DFT results

Crystal & Symmetry & Functional & Néel point calculated by the linear-response method [K] & measured \\
\hline
rhombohedral LuFeO$_{3}$ & R3c, No. 161 & r2SCAN linear response, Monte Carlo & 633 & LuFeO3 (Pnma): Néel temperature = 622 K \\